Formula & Space group & Method & C$_{abs}$/V of a small sphere in water (400–700 nm) [μm²/μm³] & C$_{abs}$/V of a small sphere in water (700–1350 nm) [μm²/μm³] \\
\hline
RuZrHf$_{2}$ & P4/mmm & r2SCAN meta-GGA & 13 & 5.3 \\
Ag$_{2}$LaSi$_{2}$ & I4/mmm & r2SCAN meta-GGA & 14 & 7.8 \\
HfCuSiP & P4/nmm & r2SCAN meta-GGA & 12 & 5.1 \\
fluorite-type copper dialuminide & - & r2SCAN meta-GGA & 13 & 5.0 \\
FeAu4 & I4/mmm & r2SCAN meta-GGA & 22 & 3.5 \\
Dy2Al3Si2 & C2/m & r2SCAN meta-GGA & 10 & 4.2 \\
PtRu$_{5}$ & Amm2 & r2SCAN meta-GGA & 5.9 & 2.3 \\
Zn$_{3}$PtBa$_{2}$Ge$_{4}$ & P$\bar{4}$m2 & r2SCAN meta-GGA & 17 & 7.1 \\
Y$_{5}$Te$_{6}$ & C2/m & r²SCAN+rVV10 & 7.7 & 24 \\
ZnRu$_{2}$U & P4/mmm & r2SCAN meta-GGA & 9.1 & 3.1 \\
Pt$_{7}$Y$_{3}$Ge$_{2}$ & Cmmm & r2SCAN meta-GGA & 15 & 4.9 \\
Ca2CoAuN & P4/mmm & r2SCAN meta-GGA & 23 & 10 \\
Sc6Ga2CN & Fm-3m & r2SCAN meta-GGA & 11 & 2.8 \\
ZnCo$_{2}$V & Fm$\bar{3}$m & r2SCAN meta-GGA & 7.3 & 3.1 \\
InAu$_{2}$Ag$_{5}$ & Pbam & r2SCAN meta-GGA & 28 & 1.2 \\
Sn$_{2}$Au$_{2}$Y & P2$_{1}$/m & r2SCAN meta-GGA & 15 & 4.6 \\
PtPd$_{2}$Ti & P4/mmm & r2SCAN meta-GGA & 7.4 & 1.7 \\
AlZn$_{3}$Sr & I4mm & r2SCAN meta-GGA & 22 & 4.6 \\
Pd4AgBi & C2/m & r2SCAN meta-GGA & 19 & 4.3 \\
ZnNi$_{6}$Nb & P4/mmm & r2SCAN meta-GGA & 11 & 2.3 \\
SnTiSe & P4/nmm & r2SCAN meta-GGA & 8.0 & 3.6 \\
Nb$_{5}$Sc & Cmmm & r2SCAN meta-GGA & 16 & 2.9 \\
Al$_{3}$CuPd$_{2}$La$_{3}$ & P$\bar{6}$2m & r2SCAN meta-GGA & 18 & 4.5 \\
CsCl-type LuCd & Pm-3m & r2SCAN meta-GGA & 19 & 6.3 \\
Zn$_{8}$PtCa$_{3}$ & R$\bar{3}$m & r2SCAN meta-GGA & 22 & 4.4 \\
tetragonal SmIr$_2$Ge$_2$ & No. 129 & r2SCAN meta-GGA & 18 & 5.6 \\
NiSnSb & Pmn21 & r2SCAN meta-GGA & 9.3 & 3.8 \\
Ga$_{2}$PtSr & Cmcm & r2SCAN meta-GGA & 24 & 6.3 \\
V3C & Pnma & r2SCAN meta-GGA & 10 & 3.6 \\
ScCu5Au6 & Cmmm & r2SCAN meta-GGA & 18 & 4.2 \\
Ni$_{9}$Mn$_{2}$As & P4/mmm & r2SCAN meta-GGA & 13 & 4.0 \\
Pt$_{5}$MgSb & P4/mmm & r2SCAN meta-GGA & 11 & 3.0 \\